{"compound": "Ti3Pb2O8", "space_group": "C2/m", "method": "DFT-r2SCAN", "frequency of the lowest Γ-point optical mode (negative values denote imaginary frequencies) [cm⁻¹]": 70.97, "ε_∞ (isotropic average)": 5.586, "polarization-averaged long-wavelength refractive index": 2.364}
{"compound": "ZrHfSbP", "space_group": "P6_3mc", "method": "DFT-r2SCAN", "heat of formation [eV atom⁻¹]": -1.2}
{"compound": "KCs4F5", "space_group": "I4/m", "method": "DFT-HSE06", "computed VBM–CBM gap [eV]": 7.3}
{"compound": "Cr3ScMg2S8", "space_group": "R-3m", "method": "DFT-r2SCAN", "stiffness matrix element C11 [GPa]": 136, "stiffness matrix element C12 [GPa]": 59.3, "stiffness matrix element C13 [GPa]": 54.6, "stiffness matrix element C33 [GPa]": 141, "stiffness matrix element C44 [GPa]": 27.3, "stiffness matrix element C14 [GPa]": 11.0}
{"compound": "In2Rh2Mg", "space_group": "P4/mbm", "method": "DFT-r2SCAN", "EFG tensor eigenvalue V_zz for In [×10²¹ V/m²]": -8.56, "η of the EFG at In": 0.57, "In quadrupolar coupling constant C_Q (absolute value) [MHz]": 160, "highest nuclear quadrupole resonance frequency of indium [MHz]": 25.9}
{"compound": "SnV4C2As", "space_group": "P-6m2", "method": "DFT-r2SCAN", "plasma frequency [eV]": 3.59, "v_F,rms [×10⁵ m/s]": 3.51, "product of resistivity and mean free path [×10⁻¹⁶ Ω m²]": 15.1, "smallest principal plasma frequency [eV]": 2.96, "largest principal plasma frequency [eV]": 3.87, "resistivity–mean free path product along the best axis [×10⁻¹⁶ Ω m²]": 12.8}
{"compound": "Sn2CdSe2Te", "space_group": "P3m1", "system": "(0001) biaxial strain, ε = -3%", "method": "DFT-HSE06", "computed VBM–CBM gap [eV]": 0.0}
{"compound": "Re3Ba5O15Cl", "space_group": "P6_3cm", "system": "at T = 300 K", "method": "DFT-r2SCAN", "phonon thermal conductivity (κ_ph) [W/mK]": 0.76, "k_L (no isotope scattering) [W/mK]": 0.77, "lattice contribution to the thermal conductivity with 100 nm grains [W/mK]": 0.69, "thermal diffusivity due to phonons [mm²/s]": 0.40, "volumetric heat capacity at constant volume [MJ/(m³ K)]": 1.92, "heat-capacity-weighted anharmonic phonon linewidth as a percentage of frequency": 4.0}